Computed values

Ti4V3SbO18 in #1, gap: HSE06, wavelength: 248, period: 100, width: 30, height: 150; r²SCAN with the gap of HSE06, with independent particles; 248 nm refractive index (RI) of the film: 2.97; film extinction coefficient at 248 nm: 1.67